DFT results

[DD-r2SCANH] Sc₃AlO₆ (space group Cmc2₁, #36): calculated band gap = 7.01 eV